{"formula": "NaLuTe₂", "sg": "R3̄m, #166", "xc": "PBEsol", "unit-cell volume (hexagonal axes, 12 atoms) [Å³]": 356.1}
{"formula": "Au₄In₃SbO₈", "sg": "R3̄m, #166", "xc": "PBEsol", "unit-cell volume (hexagonal axes) [Å³]": 728.4, "number of atoms in the cell": 48}